First-principles data

[r2SCAN meta-GGA] Hf-Zr-Al-Bi compound Hf3Zr3AlBi2 [P-62m]: bulk resistivity times mean free path along the axis where the product is largest = 205 ×10⁻¹⁶ Ω m²
[r2SCAN meta-GGA] Y-Sc-Ag compound YSc2Ag6 [C2/m]: bulk resistivity times mean free path along the axis where the product is largest = 23.6 ×10⁻¹⁶ Ω m²
[r2SCAN meta-GGA] Ca2CuGa6 [P-3m1]: bulk resistivity times mean free path along the axis where the product is largest = 15.7 ×10⁻¹⁶ Ω m²
[r2SCAN meta-GGA] Sc6GeSb2Se3 [C2/m]: bulk resistivity times mean free path along the axis where the product is largest = 23.4 ×10⁻¹⁶ Ω m²
[r2SCAN meta-GGA] Sr2CaAlGe2 [Ibam]: bulk resistivity times mean free path along the axis where the product is largest = 74.5 ×10⁻¹⁶ Ω m², current spin polarisation P = 31 %
[r2SCAN meta-GGA] Zr-Rh-Zn compound Zr3Rh2Zn [P4/mmm]: bulk resistivity times mean free path along the axis where the product is largest = 20.0 ×10⁻¹⁶ Ω m²
[r2SCAN meta-GGA] Ti-Ag-Ga compound Ti4AgGa5 [P4/mmm]: bulk resistivity times mean free path along the axis where the product is largest = 18.9 ×10⁻¹⁶ Ω m²
[r2SCAN meta-GGA] Ti2Ni2Ag [P4/mbm]: bulk resistivity times mean free path along the axis where the product is largest = 14.9 ×10⁻¹⁶ Ω m²